Calculated properties

formula; space group; functional; remark; conventional cell volume (Z = 2) [Å³]
AuGaSe2; P42/m, no. 84; LDA; doubtful: it relaxed to a cell whose proportions differ from the given one's by over 8%; 214.3